Calculated properties

At the CAM-B3LYP level, HfRb₂Cl₆ (P3̄m1, no. 164) shows a calculated Eg of 8.53 eV. At the DFT-HSE06 level, Mn₅AgBr₁₂ (C2/m, no. 12) shows a calculated Eg of 0.75 eV. At the r2SCAN+rVV10 level, Bi₂YNa₃Te₆ (C2/m, no. 12) shows a calculated Eg of 1.96 eV. According to DFT-HSE06, V₂FeAg₂RbO₈ (P3̄, no. 147) has a calculated Eg of 3.21 eV. At the DFT-HSE06 level, Fe₂ZnAc₃O₉ (P3̄m1, no. 164) shows a calculated Eg of 0.00 eV. At the DFT-HSE06 level, VNaK₂O₈ (I4̄2m, no. 121) shows a calculated Eg of 3.02 eV. At the DD-RSH-CAM with spin-orbit coupling level, ilmenite-type TiZnO₃ shows a calculated Eg of 5.91 eV. Experiment gives it a band gap of 3.06 eV. At the DFT-r2SCAN level, the (10-10) surface of MgRuAs (P-62m) (5.8 Å film) shows a calculated Eg of 0.00 eV. At the DFT-HSE06 level, InAl3PAs3 (Pmm2) (-2% uniaxial strain along [010]) shows a calculated Eg of 1.78 eV. According to DFT-HSE06, Ir₂BaF₁₂ (P1̄, no. 2) has a calculated Eg of 2.04 eV. According to DFT-HSE06, CsBaPSe4 (P21/m) has a calculated Eg of 2.33 eV. At the DFT-PBEsol level, AgPtF₆ (R3̄, no. 148) (P = 4 GPa) shows a calculated Eg of 0.00 eV.